Simulation summary

1. lead diselenide (PbSe2) (#140), uniaxial strain ε = +1.5% along [100]: GGA-PBEsol min. optical phonon freq. at Γ (imag. as negative) -47.38 1/cm
2. chalcopyrite CuBSe2 (I-42d), electrons: r2SCAN+SOC peak thermoelectric power factor per relaxation time at 300 K for a thermopower magnitude of 100 μV/K or more 3.7 ×10¹⁰ W/(m K² s), peak thermoelectric power factor per relaxation time at 600 K for a thermopower magnitude of 100 μV/K or more 37 ×10¹⁰ W/(m K² s)
3. As1 Ca4 O1 Sb1 (#107): HSE06+SOC undoped electrical conductivity over relaxation time at 900 K 0.00012 ×10¹⁸ per Ω m s
4. Br6 Cs2 Na1 V1 (#225): r2SCAN+U+rVV10 electron density-of-states effective mass 3.8 m0, conduction band effective density of states Nc at 300 K 1.9e+20 per cm³, spacing of the two lowest conduction bands in the spin channel of the CBM 1.10 eV, separation between Ec↑ and Ec↓ 1.22 eV, effective mass of a hole (m*h) 5.0 m0, DOS effective mass m*_DOS (holes) 5.3 m0
5. K2Co(C2O4)2·6H2O (#14): r2SCAN+U+rVV10 hole effective mass along a 8.0 m0, b-axis hole effective mass 11 m0
6. Cl3 O8 Rb3 S2 Sn2 (#12): r²SCAN root mean square displacement (RMSD) of S along the crystallographic a axis at 298 K 0.139 Å, rms displacement of S along the b axis at 298 K 0.114 Å, rms displacement of S along c at 298 K 0.126 Å, root mean square displacement (RMSD) of Cl along the crystallographic a axis at 298 K 0.231 Å, rms displacement of Cl along the b axis at 298 K 0.177 Å, rms displacement of Cl along c at 298 K 0.168 Å
7. tetragonal germanium(IV) oxide, N–Si defect pair (N_O–Si_Ge): HSE binding energy (positive means attraction) for EF at midgap 0.07 eV, binding energy (positive means attraction) for EF at the CBM -0.13 eV, binding energy (positive means attraction) for neutral pair from neutral constituents 0.07 eV
8. Nb2 Te1 (#129): r2SCAN+rVV10 volume 21.6 Å^3/atom
9. ordered InAs0.875P0.125 (#216): r2SCAN+rVV10 normalized first moment of the occupied As 4p projected density of states about the VBM -2.55 eV, 3p orbital population per P atom (occupied states) 3.8, normalized first moment of the occupied P 3p projected density of states about the VBM -2.83 eV
10. α-SnWO4(110) on cubic OsSi(110): r2SCAN+rVV10 work of separation (WoS) 1.55 J m⁻², shortest nearest-neighbour distance across the interface 1.66 Å
11. ordered W0.5Mo0.5S0.5Se1.5 (#187), neutral Se vacancy (site 3 of 3), pure-element reservoirs, 36-atom supercell: r2SCAN+D3(BJ) formation energy 3.03 eV
12. Nb1 V3 (#123), at the lattice parameters of V3W: GGA-PBEsol computed band gap Eg 0.00 eV
13. Ru5 Sn1 Ti4 (#123): r²SCAN 5p orbital population per Sn atom (occupied states) 2.6, centre of gravity of the occupied Sn 5p states with respect to the Fermi energy -4.87 eV
14. Ag1 Hg2 In1 S4 (#8), Cu substitutional on Hg (site 1 of 2), 1/8 substitution: GGA-PBEsol computed HOMO-LUMO energy gap ΔEHL 0.000 eV
15. ordered Hf0.875Zr0.125O2 (#2), O self-interstitial: r2SCAN with HSE06 band edges charge-state transition level (+2/+1) referenced to the VBM 0.53 eV, charge-state transition level (+2/+1) under the CBM 5.06 eV, charge-state transition level (+1/0) referenced to the VBM 1.00 eV, charge-state transition level (+1/0) under the CBM 4.59 eV, charge-state transition level (0/-2) referenced to the VBM 2.26 eV, charge-state transition level (0/-2) under the CBM 3.32 eV
16. KC6O3NH4 (#14): HSE06+D3 computed band gap Eg 2.59 eV
17. ordered Rb2Sn0.5Si0.5Se3 (#1): r2SCAN+SOC SOC-induced valence-band spin splitting 51 meV, magnitude of the conduction-band spin splitting 0.00 meV
18. LaSeCl (Pmmn): r2SCAN+D3(BJ) theoretical density 4.787 g/cc, mean NN distance 2.953 Å, cell parameter a 4.723 Å, unit cell dimension b 5.243 Å, c lattice constant 7.096 Å, avg. NN distance at the La site (6 neighbors) 2.969 Å
19. SiPZrOx glass (Si:P:Zr = 67:20:13): r2SCAN+rVV10 (remark: a learned potential made the glass) mass per unit volume 2.65 g/cc
20. C13H15AlN2 (P-1): r2SCAN+rVV10 C45 2.7 GPa, C46 -0.5 GPa, C56 1.9 GPa
21. La2Cu2Si3 (Cmcm): r²SCAN unscreened free-electron (Drude) plasma energy 2.26 eV, smallest principal value of unscreened ħω_p 1.29 eV, lowest plasmon energy ħω_pl 14.05 eV, solar absorptance of an opaque sample 48 %, luminous transmittance of a 10 nm thick film 21 %, width of the energy range where the principal components of Re ε differ in sign 0.00 eV
22. Ca2Rh3As (R-3m), neutral Rh vacancy, 24-atom cell, from the pure elements: HSE (remark: doubtful: it includes the strain energy of another functional's geometry) formation energy 1.40 eV
23. F15 V1 Zr3 (#167): r2SCAN+U convex hull distance ΔE_hull 2 meV per atom, theoretical density 4.44 g/cc
24. La3 Nb1 O7 (#63): HSE computed lowest direct bandgap 4.613 eV
25. palladium(II) disulfate (PdS2O7) (#14): r²SCAN max. atomic-sphere spin moment ms 1.40 μB, energy of the lowest competing magnetic order relative to the lowest altermagnetic order -7.3 meV per magnetic atom
26. LuSi (Cmcm), on the lattice of HfSi: MS-B86bl DOS near EF (about ±0.2 eV) 0.558 states/eV per atom
27. C16H14F3N5O (P21): r2SCAN+rVV10 formation enthalpy -0.21 eV atom⁻¹
28. MgH2 (Pnma): RPA@r2SCAN formation enthalpy -0.18 eV atom⁻¹ [expt.: MgH2 (P42/mnm): formation enthalpy -75.3 kJ/mol (298.15 K)]
29. Ca2 N3 Sc1 (#71): GGA-PBEsol formation enthalpy -0.90 eV atom⁻¹
30. Ti5AuAl2 (I4/mmm): r²SCAN ħω_p 2.79 eV, Fermi velocity vF (rms) 2.77 ×10⁵ m/s, ρ0λ product 18.9 ×10⁻¹⁶ Ω m², minimum unscreened plasma frequency 1.28 eV, largest principal plasma frequency 3.30 eV, product of bulk resistivity and mean free path (ρ0λ) along the optimal axis 13.8 ×10⁻¹⁶ Ω m²
31. O8 Pt1 S1 Se1 (#8), +0.8% (010) biaxial strain: r2SCAN+D3(BJ) (remark: without LO-TO splitting) highest phonon wavenumber at q = 0 (without LO–TO splitting) 1343 1/cm
32. niobium hemicarbide (Nb2C) (#62): r²SCAN formation enthalpy -0.59 eV atom⁻¹ [expt.: Nb2C (Mo2C type, hexagonal, P63/mmc): formation enthalpy -190 kJ/mol (298 K)]